yttrium gallium sulfide YGaS3 (Ama2, orthorhombic), point defect S_Ga; hybrid DFT (HSE06) (remark: further charges may be stable); transition level above valence band (+3/+1): 0.76 eV; transition level below conduction band (+3/+1): 2.09 eV; transition level above valence band (+1/0): 0.94 eV; transition level below conduction band (+1/0): 1.91 eV; transition level above valence band (0/-1): 1.03 eV; transition level below conduction band (0/-1): 1.82 eV
vanadium palladium carbide V3PdC (C2/m, monoclinic); DFT (r2SCAN); mean Bader charge (V): 0.99 e; mean Bader charge (Pd): -1.08 e; mean Bader charge (C): -1.90 e
yttrium scandium magnesium nitride Y2ScMgN (P4/mmm, tetragonal); DFT (r2SCAN); states at the Fermi level per eV per atom of its element (Y 4d): 0.88; states at the Fermi level per eV per atom of its element (Sc 3d): 0.73; states at the Fermi level per eV per atom of its element (N 2p): 0.026
La4GeCBi (Cmcm); DFT (r2SCAN); band centre from the Fermi level (filled shells, Bi 6p): -2.64 eV
β-Sn (I4_1/amd, tetragonal), +1.5% strain along [100], no Poisson relaxation; DFT (PBEsol); lowest optical phonon at the zone centre (negative if imaginary): 41.94 cm⁻¹
sodium manganese selenide Na2MnSe3 (C2/m, monoclinic); DFT (r2SCAN); electrons per atom (filled shells, Mn 3d): 5.3; band centre from the valence band top (filled shells, Mn 3d): -3.11 eV; electrons per atom (filled shells, Se 4p): 4.8; band centre from the valence band top (filled shells, Se 4p): -2.20 eV
CrF2 (P21/c); r2SCAN+U; field gradient Vzz (Cr): -3.27 ×10²¹ V/m²; field gradient's asymmetry (Cr): 0.04; quadrupole coupling size (Cr): 11.9 MHz; highest NQR line (Cr): 5.93 MHz; field gradient Vzz (F): 6.87 ×10²¹ V/m²; field gradient's asymmetry (F): 0.94
Pm-3m HfIr3(100) on top of Fm-3m YN(100); r2SCAN+rVV10 (remark: this method failed a lab check: work of separation); work of separation: 2.41 J/m²
niobium copper silicide Nb4CuSi (P4/mcc, tetragonal), Ga in dilute solid solution; DFT (r2SCAN) (remark: it replaces Cu); heat of solution at saturation: -0.10 eV; change of volume: 3.0 Å³ per solute atom
pyrite-type RhSe2 (Pa-3), on the r2SCAN structure; GLLB-SC; computed band gap: 0.0 eV; vs measured: RhSe2 (phase not stated): optical gap = 0.6 eV (298 K)
strontium bismuth oxide SrBiO3 (C2/c, monoclinic); DFT (r2SCAN); gap slope with pressure: 6.1 meV/GPa; computed gap slope with log volume: -0.70 eV; computed least direct gap slope with log volume: -0.94 eV; hydrostatic bulk modulus: 116 GPa
lutetium bismuth oxide LuBiO4 (P2/c, monoclinic), (111)-oriented surface; DFT (r2SCAN); surface energy: 1.1 J/m²
Rb3PuP2O8 (C2/m, monoclinic); r2SCAN+U; sizes of spin moments (with spin-orbit coupling, Pu): 4.29 μB; net spin moment (with spin-orbit coupling): 4.86 μB per formula unit
yttrium cobalt silicide YCo2Si2 (I4/mmm, tetragonal); r2SCAN with the RPA's correction; mean energy of a set of vacancies with the RPA's correction: 2.38 eV
amorphous Hf0.1667Si0.1667O0.6667, point defect Al_Si, site average; DFT (r2SCAN) (remark: the same calculation in HSE06 failed its lab check; a learned potential made the glass); transition level above valence band (0/-1): 0.52 eV
rutile FeF2; r2SCAN+U and HSE06; highest polar longitudinal frequency: 540 cm-1